MACE-MPA-0 (machine-learned potential) predicts that tetragonal IrPdNi4Ge4Si2 (I4mm) has a volume of the conventional unit cell of 335.8 Å³ and a number of formula units Z of 2.
OFR2 gives L10 FeNi (P4/mmm) a volume of the conventional unit cell of 21.76 Å³ and a number of formula units Z of 1.